Simulation summary

Q: What does r2SCAN meta-GGA give for Ni₂IrAu intermetallic (P4/mmm, No. 123)?
A: The mean field temperature is 484 K, the Curie Weiss temperature is 426 K and the magnon bandwidth is 757 meV.

Task: estimate the r²SCAN+U+rVV10 result for KTlFe₂Cl₈ (potassium thallium iron chloride) (C2/m, No. 12).
Answer: mean field temperature 12 K and Curie Weiss temperature -5.8 K

Q: What does r²SCAN+U give for ZnVF₅ (zinc vanadium fluoride) (P2₁/c, No. 14)?
A: The mean field temperature is 2.0 K and the Curie Weiss temperature is 2.0 K.

Q: What does r²SCAN+U give for Li₂CoGaF₈ (lithium cobalt gallium fluoride) (Cmmm, No. 65)?
A: The mean field temperature is 10 K, the Curie Weiss temperature is -9.4 K, the magnon bandwidth is 1.3 meV and the fastest magnon speed is 1.1 km/s.

Q: What does r²SCAN+U give for Fe₂ZrF₈ (iron zirconium fluoride) (C2/m, No. 12)?
A: The mean field temperature is 31 K and the Curie Weiss temperature is -22 K.

Q: What does r2SCAN meta-GGA give for NaO₇P₂Ru (C2, No. 5)?
A: The mean field temperature is 2.9 K and the Curie Weiss temperature is 2.9 K.